| Compound | Space group | Method | Result |
|---|---|---|---|
| vacancy-ordered double perovskite Rb2SnBr6 | Fm-3m | rev-vdW-DF2 | formation energy per atom -1.2 eV per atom |
| WGeSi | No. 129 | PBEsol | lowest q = 0 optical phonon frequency ν_opt (minus sign if imaginary) 124.9 cm^-1; 300 K lattice-scattering resistivity in the basal plane 20.11 μΩ-cm; e-ph resistivity at 300 K (I ∥ c) 11.87 μΩ-cm; EPC constant λ 0.114; electron mean free path at 300 K 26.78 nm |